At the DFT-HSE06 level, Y4PdAu2Zn (R-3m) shows a unit-cell volume (hexagonal axes, 24 atoms) of 546.5 Å³ and a volume per atom of 22.77 Å³. At the DFT-PBE level, Pb2ZrTiO6 (Pmm2) shows a unit-cell volume of 144.3 Å³ and a number of atoms in the cell of 10. At the DFT (LDA) level, ordered Mg0.4Zn0.6O (R3m) shows a unit-cell volume (hexagonal axes, 30 atoms) of 348.1 Å³ and a volume per atom of 11.60 Å³. At the MACE-MPA-0 (machine-learned potential) level, LiTaO2 (P63/mmc) shows a unit-cell volume of 78.86 Å³, a number of atoms in the cell of 8 and a volume per atom of 9.857 Å³. At the DFT-r2SCAN level, CsRhGeSeS3 (R-3) shows a unit-cell volume (hexagonal axes, Z = 6) of 1195 Å³. At the WC level, NbRu5Si4 (P4/mmm) shows a unit-cell volume (10 atoms) of 131.0 Å³ and a volume per atom of 13.10 Å³. At the r2SCAN+rVV10 level, PtGeSe2Te2 (P-1) (remark: doubtful: it relaxed to a cell whose proportions differ from the given one's by over 8%) shows a unit-cell volume of 297.5 Å³ and a number of formula units Z of 2. At the DFT-PBE level, SmRhSe (F-43m) shows a unit-cell volume (Z = 4) of 263.0 Å³. At the DFT-PBEsol level, V6RhSi (Pm-3) shows a unit-cell volume (8 atoms) of 102.9 Å³ and a volume per atom of 12.87 Å³. At the PBE+D3(BJ) level, TiPtSSe3 (P3m1) shows a unit-cell volume (6 atoms) of 120.8 Å³. At the DFT-PBEsol level, Pr3Ga3Ge2O10S3 (P-62c) shows a unit-cell volume (Z = 2) of 646.4 Å³. According to DFT-PBEsol, Li2PtH4 (P4/mmm) has a unit-cell volume of 63.42 Å³ and a number of formula units Z of 1.